orthorhombic VAg₅O₄F₂ (Amm2), electron transport
functional: HSE06 + spin-orbit coupling
thermoelectric power at 900 K and a carrier density of 1e+18 cm⁻³: -665 uV/K
thermoelectric power at 900 K and a carrier density of 1e+19 cm⁻³: -467 uV/K
thermoelectric power at 900 K and a carrier density of 1e+20 cm⁻³: -271 uV/K
thermoelectric power at 900 K and a carrier density of 1e+21 cm⁻³: -95 uV/K

beta-AlCaNaF₆, electron transport
functional: r2SCAN + spin-orbit coupling
thermoelectric power at 900 K and a carrier density of 1e+18 cm⁻³: -568 uV/K
thermoelectric power at 900 K and a carrier density of 1e+19 cm⁻³: -371 uV/K
thermoelectric power at 900 K and a carrier density of 1e+20 cm⁻³: -184 uV/K